ordered NiGe0.25Si0.75 (Pm) by PBE => unit cell volume 100.8 Å³, number of atoms in the cell 8
SrCaSe4 (C2) by OFR2 => unit cell volume 319.4 Å³, number of formula units Z 2
Fe3O4 (Fd-3m) by r2SCAN (remark: doubtful) => unit cell volume 603.5 Å³, number of atoms in the cell 56
V6CoRh (Pm-3) by r2SCAN => unit cell volume (Z = 1) 102.9 Å³
LaTeSe2O (P4/nmm) by SevenNet-l3i5 (machine-learned potential) => unit cell volume (Z = 2) 242.9 Å³
BaSrRhH5 (Imm2) by MS2 => unit cell volume (16 atoms) 238.5 Å³
Na3NbS4 (I-43m) by r²SCAN+D3 => unit cell volume 351.5 Å³, number of formula units Z 2
Ta3Mo5 (Imm2) by HSE12s => unit cell volume (Z = 2) 259.4 Å³
CuZn4Al (P3m1) by r2SCAN => unit cell volume (Z = 1) 83.40 Å³, volume per atom 13.90 Å³
CuWS4 (C2/c) by r²SCAN+rVV10 => unit cell volume 486.1 Å³, number of atoms in the cell 24
Cd2Mn3O8 (C2/m) by r²SCAN+rVV10 => unit cell volume (Z = 2) 288.3 Å³
BaGaSiH (P3m1) by LDA => unit cell volume (Z = 1) 77.56 Å³
Ir3Pd3Pt4H2 (Pmm2) by PBEsol => unit cell volume 152.6 Å³, number of atoms in the cell 12
K2TiP2 (Ibam) by r2SCAN => unit cell volume (Z = 4) 585.6 Å³, volume per atom 29.28 Å³
Be2(SO4)F2 (C2) by PBE => unit cell volume (Z = 2) 204.1 Å³, volume per atom 11.34 Å³
Fe6PtCo (P4/mmm) by MACE-MPA-0 (machine-learned potential) => unit cell volume (8 atoms) 99.50 Å³, volume per atom 12.44 Å³
alpha-Sr2VO4 (I4/mmm) by MACE-MPA-0 (machine-learned potential) => unit cell volume (Z = 2) 192.4 Å³
Cd2ZnTe3 (I-4m2) by LDA+U => unit cell volume (Z = 2) 370.8 Å³
rock-salt LiCl (Fm-3m) by LAK => unit cell volume 132.9 Å³, number of atoms in the cell 8
Cs2GeW3O12 (C2) by r2SCAN => unit cell volume (36 atoms) 529.6 Å³
ZrNb2Be2Ge2 (Immm) by PBEsol => unit cell volume 203.4 Å³, number of atoms in the cell 14
La2PtGe (R-3m) by r2SCAN => unit cell volume (hexagonal axes) 346.3 Å³, number of formula units Z 3
Ga3PAs2 (Imm2) by PET-OMAD-S (machine-learned potential) => unit cell volume (12 atoms) 261.4 Å³
Sn2GeSiO8 (P1) by SevenNet-l3i5 (machine-learned potential) => unit cell volume 255.7 Å³, number of formula units Z 2
Sr4MgNb3O12 (Im-3m) by r2SCAN => unit cell volume (Z = 2) 518.4 Å³, volume per atom 12.96 Å³
In2Ga2SSe3 (Pm) by PET-MAD-S 1.6+D3(BJ) (machine-learned potential) => unit cell volume (8 atoms) 208.0 Å³
YInH6 (R-3m) by PET-MAD-S 1.6 (machine-learned potential) => unit cell volume (hexagonal axes, Z = 3) 227.7 Å³
RbK5P2 (P3m1) by PBEsol => unit cell volume 277.6 Å³, number of formula units Z 1, volume per atom 34.70 Å³
Ta5Cu3 (P4/mmm) by PBEsol => unit cell volume (8 atoms) 123.3 Å³
In3P2N (P3m1) by r²SCAN+rVV10+SOC => unit cell volume (6 atoms) 131.6 Å³
Ti5Mo4Cu (P4/mmm) by EAM (force field) => unit cell volume (10 atoms) 161.5 Å³
La5Si2Bi2 (Cmce) by r²SCAN+rVV10 => unit cell volume 1113 Å³, number of atoms in the cell 36